Simulation summary

Formula & Symmetry & Functional & Result \\
\hline
Co₃CuAl₂ & P4mm, No. 99 & r2SCAN & conventional cell volume 69.96 Å³; number of atoms in the cell 6 \\
Rb₃Bi₂ & C2/c, No. 15 & PBEsol & conventional cell volume 900.4 Å³; number of atoms in the cell 20 \\
Mo₃AlGa₂Sb₃ & Fmm2, No. 42 & HISS & conventional cell volume 600.0 Å³; number of formula units Z 4 \\
4H-zinc sulfide & - & PBEsol & conventional cell volume 153.9 Å³; number of atoms in the cell 8 \\
Hf₂Pt₄Zn₃ & C2/m, No. 12 & r2SCAN & conventional cell volume (18 atoms) 283.7 Å³; volume per atom 15.76 Å³ \\
Mg₂ZrMnN₄ & P2/m, No. 10 & r2SCAN & conventional cell volume (8 atoms) 82.63 Å³ \\
ULa₂O₆ & P3̄m1, No. 164 & LDA+U & conventional cell volume (9 atoms) 125.2 Å³; volume per atom 13.91 Å³ \\
FeCoIr₆ & P4/mmm, No. 123 & r2SCAN & conventional cell volume 109.4 Å³; number of atoms in the cell 8 \\